DFT results

Ba3Mo2O8 (C2)
functional: r2SCAN+U with independent particles and r2SCAN+U's gap
spread in the absorption edge across light polarizations: 0.07 eV
ε_∞ (IPA): 4.33
optical absorption coefficient α at 589 nm: 0.27 per μm
photovoltaic efficiency limit for an absorber thickness of 30 nm: 2.25 %

GaGeO₃ (P-31m, trigonal), gap: HSE06, wavelength: 220, thickness: 500
functional: r2SCAN with independent particles and HSE06's gap
spread in the absorption edge across light polarizations: 0.84 eV
optical absorption coefficient α at 220 nm: 17.33 per μm
photovoltaic efficiency limit for an absorber thickness of 500 nm: 0.0 %
ε_∞ (IPA): 3.49
constringence: 32.5